First-principles data

Task: estimate the r2SCAN+DMFT at 600 K with a fixed double counting, paramagnetic, with an assumed rate for phonons result for TiMnCo4Zn2 (P4/mmm) (double counting: fixed, bands: r2scan, kelvin: 600) (remark: sensitive to the assumed scattering).
Answer: S(600 K) from paramagnetic DMFT -2 uV/K